DFT results

Task: estimate the DFT-r2SCAN result for NbNiGa [P6_3/mmc, No. 194].
Answer: energy above hull 75 meV/atom, cohesive energy 5.00 eV/atom, states at Fermi level 0.81 per eV per atom, unenhanced Sommerfeld coefficient 5.76 mJ/(mol K²) and density 8.64 g/cm³

Task: estimate the r2SCAN+rVV10 result for Y6Ge2TeSe3 [C2/m].
Answer: energy above hull 31 meV/atom, cohesive energy 5.46 eV/atom, states at Fermi level 0.28 per eV per atom, unenhanced Sommerfeld coefficient 7.9 mJ/(mol K²), density 5.71 g/cm³ and formation energy with spin-orbit coupling -1.730 eV/atom

When SrF2 (Fm-3m) is measured, the standard entropy is 19.6 cal/(mol K) (single crystal, 298 K).
Task: estimate the DFT-PBEsol result for cubic strontium fluoride (SrF2) (started as Pnma) (remark: doubtful: a label or description may not fit the structure that was computed).
Answer: entropy at 298.15 K 82.02 J/(mol K)

Q: What does DFT-r2SCAN give for Ti3Nb2In [P4/mmm, No. 123]?
A: The energy above hull is 39 meV/atom, the cohesive energy is 4.98 eV/atom, the states at Fermi level is 0.71 per eV per atom, the unenhanced Sommerfeld coefficient is 10.08 mJ/(mol K²) and the density is 6.72 g/cm³.

Task: estimate the PET-MAD, harmonic, at constant volume, on a structure that the potential relaxed and DFT didn't result for CaZrSe3 [P2/m].
Answer: harmonic heat capacity at 298 K by a learned potential 119.0 J/(mol K)

Task: estimate the DFT-r2SCAN result for La4Ir3 [R-3m].
Answer: energy above hull 58 meV/atom, cohesive energy 6.00 eV/atom, states at Fermi level 0.40 per eV per atom, unenhanced Sommerfeld coefficient 6.58 mJ/(mol K²), density 10.36 g/cm³ and formation energy with spin-orbit coupling -0.673 eV/atom

Q: What does PBEsol+DMFT give for YPd2In [Fm-3m]?
A: The electronic heat capacity coefficient γ is 4.852 mJ/(mol K²).

Task: estimate the r2SCAN+rVV10 result for Cs2CaThTe4 [P2/m, No. 10].
Answer: isochoric heat capacity (50 K) 121.6 J/(mol K), isochoric heat capacity (100 K) 171.2 J/(mol K), isochoric heat capacity (200 K) 191.2 J/(mol K), isochoric heat capacity (298 K) 196.0 J/(mol K), isochoric heat capacity (600 K) 198.4 J/(mol K) and isochoric heat capacity (1000 K) 199.2 J/(mol K)

Q: What does r2SCAN, quasi-harmonic to first order, at constant pressure, with the electrons' part, if any give for CaGa4As4 [P-3m1, No. 164]?
A: The heat capacity at constant pressure at 300 K by r2SCAN is 213.3 J/(mol K).

Task: estimate the PBEsol+DMFT result for YNiO3 [R-3c].
Answer: electronic heat capacity coefficient γ 12.435 mJ/(mol K²)

Task: estimate the DFT-r2SCAN result for Co66B20P14 glass (remark: a learned potential made the glass).
Answer: vibrational entropy at 300 K 2.81 k_B per atom and zero-point energy 52.8 meV/atom

Q: What does DFT-r2SCAN give for Pd4Ge [P-1, No. 2]?
A: The energy above hull is 26 meV/atom, the cohesive energy is 4.39 eV/atom, the states at Fermi level is 0.47 per eV per atom, the unenhanced Sommerfeld coefficient is 5.60 mJ/(mol K²) and the density is 11.08 g/cm³.

Q: What does DFT-r2SCAN give for Y3Pd2Sn4 [C2/m, No. 12]?
A: The energy above hull is 75 meV/atom, the cohesive energy is 4.53 eV/atom, the states at Fermi level is 0.57 per eV per atom, the unenhanced Sommerfeld coefficient is 12.15 mJ/(mol K²), the density is 7.34 g/cm³ and the formation energy with spin-orbit coupling is -0.797 eV/atom.

Q: What does DFT-PBEsol give for LaNiBN [P4/nmm, No. 129]?
A: The lowest optical phonon at the zone centre (negative if imaginary) is 120.1 cm⁻¹, the mean linear thermal expansion coefficient at 300 K is 8.693 10⁻⁶/K, the mean Grüneisen parameter at 300 K is 1.634, the heat capacity at constant pressure at 300 K is 82.00 J/(mol K) and the entropy at 298.15 K is 89.72 J/(mol K).

Task: estimate the DFT-r2SCAN result for La3Cu2Ag2 [C2/m, No. 12].
Answer: energy above hull 4 meV/atom, cohesive energy 3.85 eV/atom, states at Fermi level 0.65 per eV per atom, unenhanced Sommerfeld coefficient 10.71 mJ/(mol K²) and density 7.09 g/cm³

Task: estimate the DFT-r2SCAN result for MnAu6Sn [P4/mmm, No. 123].
Answer: energy above hull 77 meV/atom, cohesive energy 3.46 eV/atom, states at Fermi level 0.36 per eV per atom, unenhanced Sommerfeld coefficient 6.88 mJ/(mol K²), density 15.57 g/cm³ and formation energy with spin-orbit coupling -0.079 eV/atom

Q: What does PBEsol+DMFT give for Zr3TiFe2Al6 [R3m, No. 160]?
A: The electronic heat capacity coefficient γ is 59.32 mJ/(mol K²).

Q: What does DFT-r2SCAN give for V3Cr2Fe [P4/mmm, No. 123]?
A: The energy above hull is 0.0 meV/atom, the cohesive energy is 4.33 eV/atom, the states at Fermi level is 0.45 per eV per atom, the unenhanced Sommerfeld coefficient is 6.30 mJ/(mol K²) and the density is 6.83 g/cm³.

Q: What does DFT-r2SCAN give for LiTl2Os3O12 [R-3m, No. 166]?
A: The energy above hull is 58 meV/atom, the cohesive energy is 4.67 eV/atom, the states at Fermi level is 0.13 per eV per atom, the unenhanced Sommerfeld coefficient is 5.6 mJ/(mol K²), the density is 7.49 g/cm³ and the formation energy with spin-orbit coupling is -1.083 eV/atom.

Q: What does DFT-r2SCAN give for Zr4Ti [Ibam, No. 72]?
A: The energy above hull is 78 meV/atom, the cohesive energy is 5.41 eV/atom, the states at Fermi level is 1.04 per eV per atom, the unenhanced Sommerfeld coefficient is 12.30 mJ/(mol K²) and the density is 6.19 g/cm³.

Q: What does r2SCAN+U, quasi-harmonic to first order, at constant pressure, with the electrons' part, if any give for Er2Mo2O7 [P1, No. 1]?
A: The heat capacity at constant pressure at 300 K by r2SCAN+U is 214 J/(mol K).

Q: What does DFT-r2SCAN give for Ba2CaIn3Sn4 [P-4m2, No. 115]?
A: The energy above hull is 89 meV/atom, the cohesive energy is 3.16 eV/atom, the states at Fermi level is 0.49 per eV per atom, the unenhanced Sommerfeld coefficient is 11.7 mJ/(mol K²), the density is 5.78 g/cm³ and the formation energy with spin-orbit coupling is -0.526 eV/atom.

Task: estimate the DFT-r2SCAN result for Pt4CuZnAl2 [R-3m, No. 166].
Answer: energy above hull 59 meV/atom, cohesive energy 5.17 eV/atom, states at Fermi level 0.41 per eV per atom, unenhanced Sommerfeld coefficient 7.84 mJ/(mol K²), density 14.27 g/cm³ and formation energy with spin-orbit coupling -0.723 eV/atom

Task: estimate the PBEsol+DMFT result for Ni3N [P6322] (-0.5% uniaxial strain along [1-100]).
Answer: electronic heat capacity coefficient γ 8.004 mJ/(mol K²)